Calculated properties

* SrCuAs(10-10) (P63/mmc) on a ZnSe2(100) (Pa-3) substrate: r2SCAN+rVV10 work of separation per unit area 0.87 J/m², d_min (film–substrate) 2.36 Å, interfacial dipole energy -0.54 eV
* Al2O3(01-12) (R-3c) on a CuBS2(101) (I-42d) substrate: r2SCAN+rVV10 work of separation per unit area 0.766 J/m², d_min (film–substrate) 1.39 Å, interfacial dipole energy -1.07 eV
* TiSi2(010) (Cmcm) on a LaPt2(100) (Fd-3m) substrate: r2SCAN+rVV10 work of separation per unit area 3.06 J/m², d_min (film–substrate) 2.32 Å, interfacial contact potential 0.236 eV
* Y6WO12(11-20) (R-3) on an AlP(110) (F-43m) substrate: r2SCAN+rVV10 work of separation per unit area 0.768 J/m², d_min (film–substrate) 1.72 Å, interfacial dipole energy -1.28 eV
* I41md NbAs(101) on Pbca PdSe2(001): r2SCAN+rVV10 (remark: this method failed a lab check: work of separation) work of separation per unit area 1.65 J/m²
* BeO(11-20) (P63mc) on a BaTiF6(11-20) (R-3m) substrate: r2SCAN+rVV10 work of separation per unit area 0.428 J/m², d_min (film–substrate) 1.65 Å, interfacial dipole energy 0.711 eV
* Im-3m K(110) on Fm-3m TiN(100): r2SCAN+rVV10 work of separation per unit area 0.425 J/m², d_min (film–substrate) 2.96 Å, interfacial contact potential -0.426 eV
* P63mc GaN(11-20) on Pbcn BiVO4(010): r2SCAN+rVV10 work of separation per unit area 1.58 J/m², d_min (film–substrate) 1.88 Å, interfacial dipole energy -0.596 eV
* P4/nmm LaOF(001) on Pa-3 ZnSe2(100): r2SCAN+rVV10 work of separation per unit area 0.728 J/m², d_min (film–substrate) 2.12 Å, interfacial dipole energy -0.838 eV
* LiCoO2(10-14) (R-3m) on a MoSe2(0001) (P63/mmc) substrate, fit 2: r2SCAN+rVV10 work of separation per unit area 0.555 J/m², d_min (film–substrate) 2.67 Å, interfacial dipole energy 0.0795 eV
* BN(0001) (P63/mmc) on a GaP(110) (F-43m) substrate: r2SCAN+rVV10 work of separation per unit area 0.26 J/m², d_min (film–substrate) 3.40 Å, interfacial dipole energy -0.24 eV
* GaAs(110) (F-43m) on a Rb2S(110) (Fm-3m) substrate, fit 2: r2SCAN+rVV10 work of separation per unit area 0.475 J/m², d_min (film–substrate) 2.30 Å, interfacial dipole energy 2.38 eV